Computed values

1. cubic Be2Fe6H [Fm-3m, no. 225]: r2SCAN average volume per atom 10 A^3/atom
2. rhombohedral GaPt3B [R32, no. 155]: r2SCAN average volume per atom 15 A^3/atom